{"compound": "Cs2HgI", "space_group": "Cmcm", "method": "HSE06 hybrid DFT", "theoretical electronic band gap E_g with SOC included [eV]": 0.00}
{"compound": "La2Ga3Ge2", "space_group": "C2/m", "method": "r2SCAN meta-GGA", "bare conduction-electron plasma energy E_p [eV]": 3.58, "minimum principal-axis bare plasma energy ħω_p,min [eV]": 2.92, "lowest bulk plasmon energy [eV]": 13.70, "solar absorptance at zero transmittance [%]": 46, "T_lum (film thickness 10 nm) [%]": 19, "spectral width of the hyperbolic regime [eV]": 0.00}
{"compound": "Y16Se16F15", "space_group": "Pm", "method": "r2SCAN meta-GGA", "E_hull [meV/atom]": 29, "cohesion energy [eV atom⁻¹]": 5.68, "D_calc [g/cm3]": 4.79}
{"compound": "HfSi/Si(111), with Pt segregation", "method": "r2SCAN meta-GGA", "specific interfacial energy [J/m^2]": 0.60}
{"compound": "AgInS2", "space_group": "Pna21", "system": "(100) surface, ending in AgInS2 over AgInS2 and AgInS2", "method": "r2SCAN meta-GGA", "out-of-plane displacement of outer indium atoms (positive away from the slab centre) [Å]": -0.80, "out-of-plane displacement of outer silver atoms (positive away from the slab centre) [Å]": -0.57}
{"compound": "Pt4Cu5Ag", "space_group": "Pmmm", "method": "r2SCAN meta-GGA", "ρλ product along the least favorable axis [×10⁻¹⁶ Ω m²]": 14.1}
{"compound": "PdPtB", "space_group": "P2/m", "system": "+2.25% (001) biaxial strain, out-of-plane dimension fixed", "method": "HSE06 hybrid DFT", "density of states N(E) averaged over approximately E_F ± 0.2 eV [states/eV per atom]": 0.224, "E_strain [meV/atom]": 17.12, "mean in-plane stress σ_∥ (positive = tensile) [GPa]": 8.880}
{"compound": "PtAlIn", "space_group": "P4/mmm", "system": "periodic 2/2 multilayer", "method": "r2SCAN meta-GGA", "density of states N(E) averaged over approximately E_F ± 0.4 eV [states/eV per atom]": 0.363}